Compound	Symmetry	Method	Remark	Result
Bi12SnO20	No. 197	r²SCAN	-	net magnetic moment 0.00 μB/formula unit
Mg2SnS4	No. 65	r²SCAN	-	net magnetisation per formula unit 0.00 μ_B
ReCoP	No. 62	r2SCAN+rVV10	-	magnetic moment 0.95 μB/formula unit
La2Co4AsP3	Amm2	GGA-PBEsol	another spin order may be lower	total magnetic moment per formula unit 1.89 μB
Lu7Ru2Te2	No. 44	GGA-PBE	-	total magnetic moment 0.00 μB/formula unit
MgCr2TaO6	No. 146	GGA-PBEsol	another spin order may be lower	magnetic moment 5.0 μB/formula unit
Fe2O3	R-3c	vdW-DF2	other calculations of this phase find no net moment	net moment 2.0 μB/formula unit
PuNi3-type YNi3	-	r²SCAN	-	magnetic moment per formula unit 0.66 μB
Mn2Co4GeAs	No. 123	r²SCAN	-	magnetic moment 11.00 μB per formula unit
Cs2AgNpI6	No. 164	r2SCAN+U	-	magnetic moment per formula unit 4.0 μB
CrPt2Cu	No. 123	PBEsol+SOC	-	magnetic moment per formula unit 0.00 μB
V20PtSi4C7	No. 35	r²SCAN	-	net magnetic moment 0.00 μB/formula unit
alpha-SrSiO3	C2/c	r²SCAN	-	net magnetic moment 0.00 μB per formula unit
PdCo2NiGe2	No. 156	r²SCAN	another spin order may be lower	total magnetic moment 2.12 μB/formula unit
Li2MgSiS4	Pmn21	r²SCAN	-	net magnetic moment 0.00 μB per formula unit
BeInF5	C2/c	r2SCAN+rVV10	-	net magnetisation per formula unit 0.00 μ_B
MoFeSn	No. 194	WC	-	magnetic moment per formula unit 0.00 μB
Mo2ReSi	No. 131	GGA-PBEsol	-	total spin moment 0.00 μB per formula unit
Cr6Rh5Pt	Immm	GGA-PBEsol	doubtful: the cells may be in different spin or electronic states, so their differences needn't come from the stated change	total spin moment 0.06 μB/formula unit
ScCoSi	No. 189	r²SCAN	the magnetic order is undecided	magnetic moment 0.35 μB per formula unit
BaCu2Sb4	No. 139	r²SCAN	-	total magnetic moment 0.00 μB/formula unit
ScAu	No. 221	r²SCAN	-	net magnetic moment 0.00 μB/formula unit
FeMo2S4	No. 15	r²SCAN	-	magnetic moment per formula unit 0.00 μB
Co2Ni4In2BC	I4/mmm	r2SCAN+rVV10	another spin order may be lower	net magnetisation per formula unit 2.42 μ_B
MnFe4Al8	No. 121	r²SCAN	-	total magnetic moment 0.00 μB per formula unit
Ni6Fe4CoPt	P1	r²SCAN	another spin order may be lower	total magnetic moment 18.16 μB per formula unit
V3Pd6ZnCd2	No. 65	r²SCAN	another spin order may be lower	total spin moment 5.04 μB per formula unit
Cu2MgO4	Cmcm	r²SCAN	-	net magnetic moment 0.00 μB/formula unit
ScRhTe	No. 216	r2SCAN+D4	-	total magnetic moment 0.00 μB/formula unit
NdAs2O4Cl	No. 123	r²SCAN	another spin order may be lower	total spin moment 3.00 μB per formula unit
chromium disilicide	No. 139	r²SCAN	-	total spin moment per formula unit 0.00 μB
Ra5Ta4O15	P-3m1	r²SCAN	-	total spin moment per formula unit 0.00 μB